Compound; Space group; System; Functional; Remark; Result
Ga5Co2Zr4; P2/m; -; r²SCAN; -; "average volume of zirconium atoms by Bader partitioning 14.8 Å³; average volume of cobalt atoms by Bader partitioning 15.9 Å³; average volume of gallium atoms by Bader partitioning 19.7 Å³"
ZnMg2As2; P3m1; at 300 K; r²SCAN; -; "lattice thermal conductivity along the a axis within a single 100 nm grain 1.7 W/(m·K); b-axis κph within one 100 nm crystallite 1.7 W/(m·K); lattice contribution to the thermal conductivity along c within one grain of size 100 nm 1.0 W/(m·K)"
GaOsNbMg; F-43m; (110) surface plane, 19.9 Å film; MS1; -; calculated band gap 0.0 eV
vanadium pentoxide (V2O5); C2/m; at 300 K; r2SCAN+rVV10; -; "phonon frequency below which 50% of the heat is carried 79 cm⁻¹; phonon frequency below which 90% of the heat is carried 370 cm⁻¹"
Rh5CoY6; Cmmm; -; r²SCAN; -; "elastic stiffness C11 162 GPa; elastic stiffness C12 79.3 GPa; elastic stiffness C13 80.1 GPa; elastic stiffness C22 162 GPa; elastic stiffness C23 80.3 GPa; elastic stiffness C33 170 GPa"
amorphous tellurium-oxygen (33.3 at.% Te and 66.7 at.% O); -; Ag_i defect, mean over sites; HSE; "this method missed its lab check; a learned potential made the glass"; "vertical (Franck–Condon) -1 → 0 transition level above the VBM 0.61 eV; vertical CTL (-1 → 0) depth from the CBM 3.31 eV"
Au2Sr3; R-3; -; r²SCAN; -; "per cent change in a-axis length for a unit-cell volume change of 1 per cent 0.43; percentage lattice strain Δc/c at 1% volume dilatation 0.15"
AlY3N4; Cmcm; -; r²SCAN; -; calculated band gap 1.1 eV
Ga16Au9Cs; P4/mmm; -; r2SCAN+rVV10; -; bulk modulus B0 46 GPa
film of orthorhombic Bi2S3(100) on orthorhombic RbO(011); -; -; r2SCAN+rVV10; -; "work of separation W_sep 0.31 J/m2; shortest distance across the interface 3.23 Å; interfacial dipole energy 2.39 eV"
Cr3Re on amorphous SiO2; -; -; r2SCAN with HSE06 band edges; "a learned potential made the glass; doubtful"; p-type barrier height 5.195 eV
Na3As-type lithium phosphide; -; V_P defect; r2SCAN with HSE06 band edges; further charges may be stable; luminescence band width at 300 K for capture of an electron by the defect with charge +2 0.34 eV
CuAgSi; P-6m2; -; GGA-PBEsol; without LO-TO splitting; highest optical phonon frequency at Γ 272 cm⁻¹
W3CrS8; P-6m2; Cr 2p core-level photoemission, reference: chromium, in space group 229; r²SCAN; -; "XPS binding energy referenced to EF 574.11 eV; core-level ΔEb -0.15 eV; initial-state core-level shift 0.01 eV; core-hole screening contribution to the binding energy shift -0.15 eV"
NiAuFe; I4mm; -; r²SCAN; -; "average DOS within approximately ±0.2 eV of the Fermi level 0.779 states/eV per atom; mean Fermi speed 3.512 10⁵ m/s; electron spin polarization in an energy window around EF -70.20 %; largest on-site spin moment 3.174 μB"
Hf2BBi; P63/mmc; -; r²SCAN; metallic, and in good metals electrons carry most of the heat; "ratio of bulk to shear moduli (K/G) 1.93; longitudinal wave velocity 4.00 km s⁻¹; transverse sound velocity 2.21 km s⁻¹; Debye velocity 2.47 km s⁻¹; θD 274 K; amorphous limit of the lattice thermal conductivity 0.65 W/(m·K)"
Zr5FeRu4; P4/mmm; -; r²SCAN; -; net magnetization 0.0 μB per atom
Zn3Mo3B; Fd-3m; -; r²SCAN; -; enthalpy of formation -0.1 eV atom⁻¹
B2 ruthenium aluminide; Pm-3m; (111) surface plane, terminated by Al over Ru and, on the other side, terminated by Ru over Al; r²SCAN; -; "surface energy γ̄ (mean of top and bottom surfaces) 3.11 J/m2; mean tensile surface stress τ (in-plane average) 1.8 N/m"
In4AuPt2; R-3m; -; r²SCAN; -; "400–700 nm absorption cross section per volume of a sphere in water in the small-particle limit 20 μm²/μm³; 700–1350 nm absorption cross section per volume of a sphere in water in the small-particle limit 4.1 μm²/μm³"
Zr2Pr2O5Se2; I4/mmm; -; r²SCAN; -; mean atomic volume 19 Å^3/atom
Al12V3Ta; P42/mnm; -; r²SCAN; -; "density 4.62 g/cm³; signed distance to the hull of all other phases (positive above) 3 meV atom⁻¹; cohesive energy Ec 4.41 eV atom⁻¹; DOS at the Fermi level 0.16 per eV per atom"
CuMg4Li3; P4/mmm; -; r²SCAN; -; density of states at the Fermi level 0.36 per eV per atom
crystalline PdTa on an amorphous HfO2 substrate, with 7 O/nm² at the interface; -; -; r²SCAN; a learned potential made the glass; "vacuum WF of the gate electrode with the dielectric removed 5.326 eV; unrelaxed W_sep 3.285 J/m2"
Ga4As4H4IBr3; Pm; -; r2SCAN+rVV10; -; calculated Kane energy at the minimum direct band gap 0.88 eV
NiZn2AsO6; C2/c; -; r2SCAN+U; -; "electron mass parallel to the b-axis 1.5 m_e; me* at 17° from a 7.2 m_e; effective mass of electrons at an angle of 17° to the normal of the ab plane 15 m_e"
ZrMo2; P63/mmc; -; r²SCAN; -; "400–700 nm absorption cross section per volume of a sphere in water in the small-particle limit 9.9 μm²/μm³; 700–1350 nm absorption cross section per volume of a sphere in water in the small-particle limit 3.0 μm²/μm³"
Pd2NiSc3; P4/mmm; -; r²SCAN; -; "temperature coefficient of resistivity at 300 K 0.35 % per K; resistivity ρ at T = 77 K 2.3 micro-ohm cm; electrical resistivity ρ at 300 K of a 8 nm wire oriented along the most favourable of the three axes 16 micro-ohm cm; current-weighted average electron MFP ⟨ℓ⟩ at 300 K 7.8 nm; transport relaxation time τtr (Drude model, 300 K) 11 fs; electronic heat conductivity λe at 300 K by the Wiedemann–Franz–Lorenz law 63 W/(m·K)"
BiAu2Tb5; I4/mcm; -; r²SCAN; -; "Vzz at the Bi nucleus -13.7 ×10²¹ V/m²; quadrupole asymmetry parameter for bismuth 0.00; magnitude of the Bi quadrupole coupling constant 140 MHz; highest ν_NQR(Bi) 23.4 MHz"
B2O2S; P21/m; -; r2SCAN+rVV10; -; "density 1.99 g/cm³; signed distance to the hull of all other phases (positive above) 38 meV atom⁻¹; cohesive energy Ec 6.12 eV atom⁻¹"
InBa2Ge; Amm2; -; r²SCAN; -; "Vzz at the In nucleus -5.49 ×10²¹ V/m²; quadrupole asymmetry parameter for indium 0.34; magnitude of the In quadrupole coupling constant 102 MHz; highest ν_NQR(In) 16.9 MHz; Vzz at the Ge nucleus -5.63 ×10²¹ V/m²; quadrupole asymmetry parameter for germanium 0.75"
LiV7NH3Se14; P1; -; r2SCAN+rVV10; -; density 3.95 g/cm³